Calculated properties

formula  symmetry  method  energy above the ground-state hull [meV atom⁻¹]  cohesive energy [eV/atom]  N(EF) [per eV per atom]  band value of the electronic specific heat coefficient [mJ/(mol K²)]  ρ [g/cm^3]  E_form (SOC) [eV/atom]
AuPd4Ni  Pmmm  r2SCAN meta-GGA  39  4.09  0.90  12.66  12.7  -0.017